| formula | space group | functional | result |
|---|---|---|---|
| C<sub>4</sub>H<sub>10</sub>BN<sub>3</sub> | P2<sub>1</sub>/c | r2SCAN+rVV10 | effective hole mass parallel to b 5.3 m_0; hole effective mass m<sub>h</sub>* at 8° from [001] 7.4 m_0 |
| C13H15Cl2NO2 | P-1 | r2SCAN+rVV10 | m*<sub>h</sub> (10° off [1−1−1]) 5.9 m_0; hole effective mass at 17° from the normal to the bc plane 11 m_0 |
| SrNb(PO4)2 | C2/m | DFT (r2SCAN) | effective hole mass parallel to b 5.9 m_0 |
| cesium lithium uranium bromide (Cs3Li2UBr9) | P-3m1 | r2SCAN+U | ab-plane hole mass 3.9 m_0; c-axis hole effective mass 11 m_0 |
| monoclinic germania | - | DFT (r2SCAN) | hole effective mass m<sub>h</sub>* at 5° from [001] 1.8 m_0; effective hole mass parallel to b 3.3 m_0; hole effective mass at 5° from the normal to the bc plane 5.9 m_0 |
| KLiTlBr<sub>3</sub> | P2<sub>1</sub>/m | r2SCAN+rVV10 | effective hole mass parallel to b 4.7 m_0; m*<sub>h</sub> (5° off [101]) 9.4 m_0 |
| KNaCuP | P21/m | DFT (r2SCAN) | effective hole mass parallel to b 0.89 m_0; c-axis hole effective mass 1.8 m_0; effective mass of holes normal to the (100) plane 4.4 m_0 |
| Li<sub>4</sub>NpS<sub>5</sub> | I4/m | DFT (r2SCAN) | ab-plane hole mass 2.9 m_0; c-axis hole effective mass 1.6 m_0 |
| CaLaPuN3 | P21/m | DFT (r2SCAN) | hole effective mass m<sub>h</sub>* at 3° from [001] 1.1 m_0; effective hole mass parallel to b 1.9 m_0; hole effective mass at 3° from the normal to the bc plane 2.1 m_0 |
| Rb<sub>2</sub>Li<sub>14</sub>Pb<sub>3</sub>O<sub>14</sub> | Immm | DFT (r2SCAN) | hole eff. mass (a direction) 2.3 m_0; c-axis hole effective mass 5.5 m_0; effective hole mass parallel to b 8.1 m_0 |
| C<sub>6</sub>H<sub>2</sub>Cl<sub>3</sub>OTl | C2/c | r2SCAN+rVV10 | effective hole mass parallel to b 6.0 m_0; hole effective mass at 2° from the normal to the bc plane 9.8 m_0 |
| Er3Si3O10F | P21/c | DFT (r2SCAN) | effective hole mass parallel to b 2.8 m_0; m*<sub>h</sub> (13° off [10−1]) 21 m_0 |
| SrScH<sub>5</sub> | C2/c | DFT (r2SCAN) | hole effective mass at 8° from the a axis 0.76 m_0; effective hole mass parallel to b 1.0 m_0; m<sub>h</sub> at 8° to the (001) plane normal 1.2 m_0 |
| sodium antimonite | C2/c | DFT (r2SCAN) | hole effective mass m<sub>h</sub>* at 4° from [001] 0.62 m_0; effective hole mass parallel to b 2.6 m_0; hole effective mass at 4° from the normal to the bc plane 3.1 m_0 |
| IrV2S6 | P-1 | r2SCAN+rVV10 | m*<sub>h</sub> (18° off [1−10]) 2.0 m_0; m*<sub>h</sub> (15° off [11−1]) 5.2 m_0; m*<sub>h</sub> (13° off [101]) 6.2 m_0 |
| RbPbSmBr<sub>6</sub> | P-31c | r2SCAN+rVV10 | ab-plane hole mass 9.5 m_0; c-axis hole effective mass 8.9 m_0 |
| Cs4Au2BiAs | Amm2 | r2SCAN+rVV10 | effective hole mass parallel to b 0.85 m_0; hole eff. mass (a direction) 2.3 m_0; c-axis hole effective mass 3.3 m_0 |
| C<sub>18</sub>H<sub>16</sub>Cl<sub>4</sub>N<sub>2</sub>O<sub>2</sub> | P-1 | r2SCAN+rVV10 | m*<sub>h</sub> (6° off [10−1]) 0.94 m_0; m*<sub>h</sub> (4° off [101]) 16 m_0 |
| lithium lead manganese iodide (Li2PbMnI6) | R3 | r2SCAN+U+rVV10 | ab-plane hole mass 1.6 m_0; c-axis hole effective mass 3.2 m_0 |
| Rb<sub>5</sub>PdO<sub>2</sub>I | P4/mmm | r2SCAN+rVV10 | ab-plane hole mass 7.8 m_0; c-axis hole effective mass 3.4 m_0 |
| La<sub>2</sub>ZnCrO<sub>6</sub> | P-1 | r2SCAN+U | m*<sub>h</sub> (23° off [10−1]) 4.1 m_0; hole effective mass m<sub>h</sub>* at 21° from [010] 5.5 m_0; m*<sub>h</sub> (2° off [1−11]) 12 m_0 |
| Rb<sub>2</sub>PtI<sub>2</sub>Br<sub>4</sub> | I4/mmm | r2SCAN+rVV10 | ab-plane hole mass 1.5 m_0; c-axis hole effective mass 0.64 m_0 |
| CrMoO<sub>4</sub> | C2/c | r2SCAN+U | effective mass of holes normal to the (100) plane 1.3 m_0; effective hole mass parallel to b 2.7 m_0; c-axis hole effective mass 5.0 m_0 |
| C16H14N2O4Zn | P-1 | r2SCAN+rVV10 | hole effective mass along [1−11] 3.4 m_0; m*<sub>h</sub> (15° off [10−1]) 26 m_0 |
| CaAg2CoF6 | P21/c | r2SCAN+U | hole effective mass at 8° from the a axis 30 m_0 |
| K<sub>2</sub>CdBe<sub>2</sub>S<sub>4</sub> | C2/m | DFT (r2SCAN) | effective hole mass parallel to b 0.32 m_0; hole eff. mass (a direction) 5.2 m_0; out-of-plane hole effective mass (⊥ ab) 12 m_0 |
| ThOBr | R-3m | r2SCAN+rVV10 | ab-plane hole mass 1.9 m_0; c-axis hole effective mass 11 m_0 |
| CaCeO2Te | I4mm | DFT (r2SCAN) | ab-plane hole mass 0.49 m_0; c-axis hole effective mass 4.8 m_0 |
| LiSrB9O15 | R3c | DFT (r2SCAN) | ab-plane hole mass 19 m_0; c-axis hole effective mass 11 m_0 |
| Na<sub>2</sub>TmWO<sub>4</sub>(PO<sub>4</sub>) | Ibca | DFT (r2SCAN) | effective hole mass parallel to b 8.2 m_0; hole eff. mass (a direction) 8.5 m_0; c-axis hole effective mass 35 m_0 |
| Mn<sub>2</sub>ZrF<sub>8</sub> | C2/m | r2SCAN+U | m*<sub>h</sub> (10° off [10−1]) 22 m_0 |
| Zn<sub>2</sub>O(SO<sub>4</sub>) | C2/m | DFT (r2SCAN) | hole effective mass at 12° from the a axis 1.0 m_0; m<sub>h</sub> at 12° to the (001) plane normal 5.7 m_0; effective hole mass parallel to b 7.3 m_0 |